Calculated properties

* Si2HCl5 [#14]: r²SCAN+D3(BJ) unit cell volume 836.8 Å³, number of formula units Z 4, volume per atom 26.15 Å³
* CdCuGe2P4 [I-4]: r²SCAN unit cell volume 327.3 Å³, number of formula units Z 2
* CsMg4SbAs2 [#123]: PBEsol unit cell volume 224.8 Å³, number of atoms in the cell 8, volume per atom 28.10 Å³
* Hf3TaCN3 [#123]: BEEF-vdW unit cell volume 92.90 Å³, number of formula units Z 1, volume per atom 11.61 Å³